monoclinic ZnCd₃Te₂Se₂ (#6), ordering with P1 symmetry, 58% of pairs unlike by HSE06 (remark: doubtful: it includes the strain energy of another functional's geometry) -> energy relative to the ordered C2 structure 6.154 meV/atom